First-principles data

Task: estimate the r2SCAN result for TiCu₄ (I4/m, tetragonal).
Answer: minimum Cu–Cu interatomic distance 2.56 angstrom and shortest Ti–Cu distance 2.59 angstrom

Q: What does r2SCAN give for La6CoIrPt2 (R3)?
A: The shortest La–Co distance is 2.79 angstrom, the shortest La–Ir distance is 2.87 angstrom and the shortest La–Pt distance is 2.97 angstrom.

Task: estimate the r2SCAN result for NaBaPaO₄ (Imma, orthorhombic).
Answer: shortest Pa–O distance 2.05 angstrom, shortest Na–O distance 2.46 angstrom and shortest Ba–O distance 2.50 angstrom

Task: estimate the r2SCAN result for Ru₂GaGe (P4/mmm, tetragonal).
Answer: shortest Ru–Ge distance 2.58 angstrom and shortest Ru–Ga distance 2.62 angstrom

Task: estimate the r2SCAN+U result for FrMnVF₆ (Imma, orthorhombic).
Answer: shortest V–F distance 1.92 angstrom, shortest Mn–F distance 2.07 angstrom and shortest Fr–F distance 3.16 angstrom

Task: estimate the r2SCAN result for LaAg₂O₄ (I4₁/a, tetragonal).
Answer: shortest Ag–O distance 2.07 angstrom and shortest La–O distance 2.53 angstrom

Task: estimate the r2SCAN result for CaPt₂Ga₄ (Pnma, orthorhombic).
Answer: shortest Pt–Ga distance 2.53 angstrom and shortest Ca–Ga distance 3.00 angstrom

Q: What does r2SCAN give for CaPd₃V₄O₁₂ (Im3̄, cubic)?
A: The shortest V–O distance is 1.94 angstrom, the shortest Pd–O distance is 2.04 angstrom and the shortest Ca–O distance is 2.56 angstrom.

Task: estimate the r2SCAN result for CaLaY2Ru (P4/mmm).
Answer: shortest La–Ru distance 2.76 angstrom, shortest Y–Ru distance 2.76 angstrom and shortest Ca–La distance 3.90 angstrom

Q: What does r2SCAN give for CoSi (Pnma)?
A: The shortest Co–Si distance is 2.27 angstrom.

Q: What does r2SCAN give for CaAcTcN₄ (P2₁/m, monoclinic)?
A: The shortest Tc–N distance is 1.76 angstrom, the shortest Ca–N distance is 2.42 angstrom and the shortest Ac–N distance is 2.61 angstrom.

Task: estimate the r2SCAN result for Ti₂NbSi (Cmcm, orthorhombic).
Answer: shortest Ti–Si distance 2.55 angstrom and shortest Nb–Si distance 2.67 angstrom

Task: estimate the r2SCAN result for Ca₄AgIn (P2₁/m, monoclinic).
Answer: shortest Ca–Ag distance 2.99 angstrom and shortest Ca–In distance 3.16 angstrom

Q: What does r2SCAN give for Cs₆PoO₆ (R3̄, rhombohedral)?
A: The shortest Po–O distance is 2.09 angstrom and the shortest Cs–O distance is 2.84 angstrom.

Task: estimate the r2SCAN result for PtGa₅ (I4/mcm, tetragonal).
Answer: shortest Pt–Ga distance 2.47 angstrom and minimum Ga–Ga interatomic distance 2.62 angstrom

Task: estimate the r2SCAN result for Ta₂Fe₆B (I4/mmm, tetragonal).
Answer: shortest Fe–B distance 1.95 angstrom and shortest Ta–Fe distance 2.60 angstrom

Task: estimate the r2SCAN result for Rh₅IrAl₆ (Cmmm, orthorhombic).
Answer: shortest Ir–Al distance 2.58 angstrom and shortest Rh–Al distance 2.58 angstrom

Q: What does r2SCAN give for RaLuAgS3 (C2/m)?
A: The shortest Ag–S distance is 2.60 angstrom, the shortest Lu–S distance is 2.71 angstrom and the shortest Ra–S distance is 3.11 angstrom.

Q: What does r2SCAN give for TiIr4Zn2In (P4/mmm)?
A: The shortest Ir–Zn distance is 2.64 angstrom, the shortest Ti–Ir distance is 2.64 angstrom and the shortest Ir–In distance is 2.70 angstrom.

Task: estimate the r2SCAN result for CoIn₆Sn₂ (P6̄2m, hexagonal).
Answer: shortest Co–In distance 2.72 angstrom and shortest In–Sn distance 3.03 angstrom

Task: estimate the r2SCAN result for V12Ga3P (Pmmm).
Answer: minimum V–V interatomic distance 2.28 angstrom, shortest V–P distance 2.55 angstrom and shortest V–Ga distance 2.65 angstrom

Q: What does r2SCAN+rVV10 give for C₁₁H₉ClN₄OS₂ (P1̄, triclinic)?
A: The shortest H–N distance is 1.04 angstrom, the shortest C–H distance is 1.08 angstrom, the shortest C–O distance is 1.24 angstrom, the shortest C–N distance is 1.29 angstrom, the minimum C–C interatomic distance is 1.38 angstrom and the shortest C–S distance is 1.72 angstrom.

Task: estimate the r2SCAN result for TiPt₅Zn₄ (P4/mmm, tetragonal).
Answer: shortest Pt–Zn distance 2.64 angstrom and shortest Ti–Pt distance 2.74 angstrom

Task: estimate the r2SCAN result for LaIrCuGa₅ (Imm2, orthorhombic).
Answer: shortest Cu–Ga distance 2.32 angstrom, shortest Ir–Ga distance 2.41 angstrom and shortest La–Cu distance 3.21 angstrom

Q: What does r2SCAN+rVV10 give for RbPaAs2 (R-3m)?
A: The shortest Pa–As distance is 2.85 angstrom and the shortest Rb–As distance is 3.51 angstrom.

Q: What does r2SCAN+U give for Fe₄OF₇ (Cm, monoclinic)?
A: The shortest Fe–O distance is 1.82 angstrom and the shortest Fe–F distance is 1.94 angstrom.

Task: estimate the r2SCAN+rVV10 result for Cs₃Nb₂I₉ (P6₃/mmc, hexagonal).
Answer: minimum Nb–Nb interatomic distance 2.77 angstrom, shortest Nb–I distance 2.85 angstrom and shortest Cs–I distance 3.91 angstrom

Q: What does r2SCAN give for MgPd₆Ga₅ (Cmmm, orthorhombic)?
A: The shortest Pd–Ga distance is 2.60 angstrom and the shortest Mg–Pd distance is 2.71 angstrom.

Task: estimate the r2SCAN+rVV10 result for Ba₄As₂O (Cmce, orthorhombic).
Answer: shortest Ba–O distance 2.59 angstrom and shortest Ba–As distance 3.26 angstrom

Task: estimate the r2SCAN+rVV10 result for MgTcCl₆ (C2/m, monoclinic).
Answer: shortest Tc–Cl distance 2.34 angstrom and shortest Mg–Cl distance 2.46 angstrom

Task: estimate the r2SCAN+U result for Cs4PuBr6 (Cmce).
Answer: shortest Pu–Br distance 3.04 angstrom and shortest Cs–Br distance 3.59 angstrom

Q: What does r2SCAN give for KNa₄SbO₅ (C2/m, monoclinic)?
A: The shortest Sb–O distance is 1.99 angstrom, the shortest Na–O distance is 2.24 angstrom and the shortest K–O distance is 2.59 angstrom.